Simulation summary

According to r²SCAN, V10TiZr (space group #12) has a mean distance from Ti to its 14 nearest neighbours of 2.861 Å and a mean distance from Zr to its 14 nearest neighbours of 2.885 Å.